compound; space group; functional; density of states within about 0.4 eV of the Fermi level [states/eV per atom]
MgCuO2 (magnesium copper oxide); Cmme; rev-vdW-DF2; 0.283